Within r2SCAN meta-GGA, Ca3Pt3Al8 in C2/m is found to have an intensity reflection coefficient at 450 nm of 51 %, an intensity reflection coefficient at 550 nm of 58 %, an intensity reflection coefficient at 633 nm of 59 % and an intensity reflection coefficient at 650 nm of 59 %.

ZnFeO(PO4) in Cc was studied in r2SCAN+U and HSE06 (remark: signs depend on the cell's orientation), where its piezoelectric coefficient e31 equals -0.52 C m⁻², its piezoelectric coefficient e32 equals -0.51 C m⁻², its piezoelectric coefficient e33 equals -1.98 C m⁻² and its piezoelectric coefficient e35 equals 0.98 C m⁻².

Within rev-vdW-DF2, TiTaSe₄ in C2/m is found to have a density of states N(E) averaged over approximately E_F ± 0.2 eV of 0.468 states/eV per atom.

The (103) facet of CaCu₂P₂ in I4/mmm (Cu-terminated, with P beneath) was studied in r2SCAN meta-GGA, where its work function Φ equals 3.85 eV.

Within r2SCAN+rVV10, 6H SiC(0001)A with a cubic ZnGa₂O₄(111) overlayer, lattice match 2 is found to have an ideal work of separation of 6.11 J/m2, a shortest interatomic distance across the interface of 1.71 angstrom and a dipole-induced potential shift at the interface of -1.93 eV.

Within r2SCAN meta-GGA, BaPt₂Al₃ in Cmcm is found to have a density of states at the Fermi level with spin-orbit coupling of 0.36 per eV per atom.

W₂MoMnB₄ in Pmm2 was studied in r2SCAN + spin-orbit coupling, where its spin-only magnetisation equals 0.39 T.

BaCaAu₅Si₂ in P4/mmm was studied in r2SCAN meta-GGA, where its E_f equals -0.53 eV per atom.